Formula & Space group & Case & lab value & Functional & Remark & Result \\
\hline
Mo2O13P3 & #15 & - & - & r2SCAN+U & - & formation energy relative to the convex hull 21 meV/atom; ρ_calc 2.90 g/cm^3 \\
Au7Ga3 & #186 & - & - & r2SCAN & - & DOS at the Fermi level 0.29 per eV per atom \\
H2Mn3O4 & #199 & - & - & r2SCAN+U & - & K_0 78 GPa \\
Rb2S6Sc2U & #12 & - & - & r2SCAN+rVV10 & - & E(VB) − E(VB−1) in the spin channel of the valence-band maximum 0.00 eV \\
Rb2KUBr6 & C2/m & - & - & r2SCAN+U & - & electron density-of-states effective mass 0.38 m0; effective density of states in the conduction band at 300 K 5.9e+18 cm^-3; ΔE to next CB (same spin) 0.13 eV; exchange splitting between the conduction band minima of the two spin channels 0.08 eV; density of states effective mass of holes 13 m0; valence-band effective DOS at 300 K 1.1e+21 cm^-3 \\
Cs2Se2O5 & Cm & - & - & r2SCAN+rVV10 shifted to the HSE06 gap & - & principal refractive index at 589 nm (axis nearly normal to the ab plane) 1.70; refractive index at 589 nm for light polarized at 6° to a 1.82; index of refraction for b-polarized light (589 nm) 1.85 \\
Hf19.5Mg14.5Si4.2O61.8 glass & - & - & - & r2SCAN & a learned potential made the glass & ε(0) 13.850 \\
C5Nb2Si3 & #119 & under biaxial strain of -3.6% in the (001) plane, other dimensions fixed & - & r2SCAN & - & mean nearest-neighbour distance 1.903 Å; minimum first-shell distance around C 1.851 Å; longest C bond length in the first coordination shell 2.061 Å \\
BaGaO8P2 & #147 & - & - & r2SCAN & - & magnetization M 0.08 μB per atom \\
hexagonal gadolinium oxysulfide & - & (10-11) facet, 8.9 Å thick & - & HISS & doubtful: it includes the strain energy of another functional's geometry & E_surf 1.80 J/m2 \\
BaS3Ta & #194 & - & - & PBEsol with spin–orbit coupling & - & plasma frequency along the a axis 1.8 eV; ħω_p,c 3.5 eV \\
As2CY6 & #14 & - & - & r2SCAN & - & average Bader charge of Y 1.13 e; average Bader charge of C -2.42 e; average Bader charge of As -2.19 e \\
Al2CoSc6 & #189 & - & - & r2SCAN & - & magnetic moment at the Co site 1.02 μ_B; magnetic moment at the Al site -0.08 μ_B \\
Cu3Mn & #221 & neutral Mn vacancy, Mn-rich & - & r2SCAN & - & E_f (unrelaxed) 1.50 eV; ΔM_net 4.3 μ_B \\
IrLaP & #109 & - & band gap 0 eV (a metal, no gap) & PBEsol & - & calculated band-gap energy 0.00 eV \\
Li2MgSiTe4 & #121 & - & - & PBEsol & - & single-crystal elastic constant C33 33.94 GPa; single-crystal elastic constant C44 10.01 GPa; VRH Poisson's ratio 0.350; polycrystalline longitudinal elastic wave velocity v_l 3.233 km s⁻¹; v_t (polycrystal) 1.555 km s⁻¹; θ_D from the mean sound velocity 167.9 K \\
C4CaNi3O12 & #155 & at a temperature of 600 K & - & r2SCAN+U & - & 50% thermal conductivity accumulation frequency at 100 nm grain size 103 1/cm; 90% thermal conductivity accumulation frequency at 100 nm grain size 240 1/cm \\
Ba2BrGdO3 & #129 & - & - & r2SCAN & - & average Bader charge of Ba 1.53 e; average Bader charge of Gd 2.03 e; average Bader charge of O -1.43 e; average Bader charge of Br -0.79 e \\
Sr8As3PBr4 & R-3m & - & - & r2SCAN+rVV10 & - & formation energy relative to the convex hull 1 meV/atom; E_coh 3.98 eV atom⁻¹; ρ_calc 4.11 g/cm^3 \\
Ag2PdY3 & #123 & - & - & mBEEF & - & electronic density of states near the Fermi level (within about 0.2 eV) 0.679 states/eV per atom \\
Ga2SiTe & I-42d & - & - & r2SCAN+rVV10 & - & electron effective mass m* 0.37 m0 \\
AlInS3 & #161 & ε_[0001] = -3%, uniaxial & - & r2SCAN & - & unit cell dimension a 6.368 Å; cell length c 16.41 Å; ρ_calc 4.115 g/cm^3; mean nearest-neighbour distance 2.419 Å; minimum first-shell distance around Al 2.391 Å; longest Al bond length in the first coordination shell 2.483 Å \\
NSc2Zn & #63 & - & - & r2SCAN & - & product of resistivity and electron mean free path along the least favourable axis 89.5 ×10⁻¹⁶ Ω m² \\
rubidium tetrabromoaurate & #14 & Au self-interstitial, chemical potentials set by the host's decomposition products & - & r2SCAN+rVV10 with HSE06 band edges & further charges may be stable & energy of defect formation with the Fermi level at the gap centre 0.83 eV \\